Calculated properties

[r2SCAN] orthorhombic TiRb3F8 (space group #63): Vzz at the Ti nucleus = 0.90 ×10²¹ V/m², electric field gradient asymmetry η at the titanium nucleus = 0.25, abs(CQ) for Ti = 5.39 MHz, highest nuclear quadrupole resonance frequency of titanium = 1.15 MHz
[r2SCAN] monoclinic BaP3 (space group #12): Vzz at the Ba nucleus = -6.30 ×10²¹ V/m², electric field gradient asymmetry η at the barium nucleus = 0.17, abs(CQ) for Ba = 35.9 MHz, highest nuclear quadrupole resonance frequency of barium = 18.1 MHz
[r2SCAN] RbNa2TaO4 (space group I-42m): Vzz at the Rb nucleus = -0.46 ×10²¹ V/m², electric field gradient asymmetry η at the rubidium nucleus = 0.00, abs(CQ) for Rb = 1.48 MHz, highest nuclear quadrupole resonance frequency of rubidium = 0.742 MHz, Vzz at the Na nucleus = 1.96 ×10²¹ V/m², electric field gradient asymmetry η at the sodium nucleus = 0.00
[r2SCAN] ScNi2In (space group P63/mmc): Vzz at the Sc nucleus = -1.63 ×10²¹ V/m², electric field gradient asymmetry η at the scandium nucleus = 0.00, abs(CQ) for Sc = 8.67 MHz, highest nuclear quadrupole resonance frequency of scandium = 1.86 MHz, Vzz at the Ni nucleus = -2.93 ×10²¹ V/m², electric field gradient asymmetry η at the nickel nucleus = 0.00
[r2SCAN+rVV10] monoclinic Sn4GaSe6 (space group #9): Vzz at the Ga nucleus = 4.14 ×10²¹ V/m², electric field gradient asymmetry η at the gallium nucleus = 0.68, abs(CQ) for Ga = 17.1 MHz, highest nuclear quadrupole resonance frequency of gallium = 9.20 MHz
[r2SCAN+rVV10] trigonal BiAgSe2 (space group #164): Vzz at the Se nucleus = 1.62 ×10²¹ V/m², electric field gradient asymmetry η at the selenium nucleus = 0.00
[r2SCAN+U] AgCu4F7 (space group Imm2): Vzz at the Ag nucleus = 3.16 ×10²¹ V/m², electric field gradient asymmetry η at the silver nucleus = 0.43
[r2SCAN] orthorhombic GaPtPr (space group #62): Vzz at the Ga nucleus = 5.58 ×10²¹ V/m², electric field gradient asymmetry η at the gallium nucleus = 0.27, abs(CQ) for Ga = 23.1 MHz, highest nuclear quadrupole resonance frequency of gallium = 11.7 MHz